DFT results

Within DFT (r2SCAN), Lu2Nb2O7 [Fd-3m, No. 227] is found to have a conventional cell volume of 1063 Å³, a number of formula units Z of 8 and a volume per atom of 12.08 Å³. Nb8Ag [I4/mmm] was studied in DFT (r2SCAN), where its conventional cell volume equals 323.7 Å³, its number of atoms in the cell equals 18 and its volume per atom equals 17.99 Å³. Sn2(PO4)F [P4/nmm, No. 129] was studied in r²SCAN+rVV10, where its unit cell volume (Z = 2) equals 258.1 Å³ and its volume per atom equals 16.13 Å³. Within SCAN, Al5InP2As4 [P3m1, No. 156] is found to have a cell volume V of 273.6 Å³ and a number of formula units Z of 1.